DFT results

DFT-r2SCAN predicts that intermetallic Lu3Pt4 (space group R-3, #148) has an average Bader volume of Lu of 13.3 Å^3 and an average Bader volume of Pt of 23.8 Å^3.

DFT-r2SCAN gives defect chalcopyrite Ga2CoS4 a lowest q = 0 optical phonon frequency ν_opt (minus sign if imaginary) of 121.8 cm-1.

DFT-r2SCAN predicts that intermetallic Cu6Au (space group R-3m, #166) has an absorptive part of the interband relative permittivity at 0.5 eV of 38, an absorptive part of the interband relative permittivity at 0.75 eV of 9.8, an absorptive part of the interband relative permittivity at 1 eV of 4.0, an absorptive part of the interband relative permittivity at 1.25 eV of 2.1, an absorptive part of the interband relative permittivity at 1.5 eV of 2.7 and an absorptive part of the interband relative permittivity at 2 eV of 7.0.

r²SCAN+rVV10 gives TlGeI3 (space group Pnma, #62) a one-dimensional r.m.s. amplitude of vibration of thallium atoms at 298 K of 0.215 Å, a one-dimensional r.m.s. amplitude of vibration of germanium atoms at 298 K of 0.159 Å and a one-dimensional r.m.s. amplitude of vibration of iodine atoms at 298 K of 0.145 Å.

the study of a defect (r²SCAN+rVV10, along one configuration coordinate) predicts that Te-site C (CTe) in Cd2TeSe (space group P-4m2, #115) has a defect luminescence FWHM at 300 K of 0.34 eV.

DFT-HSE06 predicts that a missing O atom (VO) in SrGaO4B (space group Pbam, #55) (site 8i at 0.01 0.23 0.3) (remark: further charges may be stable; By its imaginary polar vibration the perfect crystal would distort at 0 K, and these numbers are for the undistorted form) has a (2+/0) CTL above the VBM of 3.35 eV and a (2+/0) CTL below the CBM of 2.25 eV.

DFT-r2SCAN predicts that intermetallic Ta2PdAl3 (space group P63/mmc, #194) has a Ta 5d PDOS at EF (states/eV/Ta atom) of 0.54, a Pd 4d PDOS at EF (states/eV/Pd atom) of 0.16 and an Al 3p PDOS at EF (states/eV/Al atom) of 0.12.

HSE03 gives Hf2TiMoN4 (space group P2/m) a density of states N(E) averaged over approximately EF ± 0.2 eV of 0.219 states/eV per atom.